Task: estimate the r2SCAN+U+rVV10 result for manganese trihydroxide (Mn(OH)3) [P1].
Answer: net magnetic moment per formula unit 4.00 μB

Q: What does HSEsol give for Cu7BiK40O16Se8 [Fmm2]?
A: The total magnetic moment is 0.00 μB per formula unit.

Q: What does r2SCAN give for Na2AlNbO5 (sodium aluminum niobium oxide) [Cc]?
A: The net magnetic moment per formula unit is 0.00 μB.

Task: estimate the r2SCAN+rVV10 result for Bi8Se7 (bismuth selenide) [P-3m1].
Answer: net moment per formula unit 0.00 μB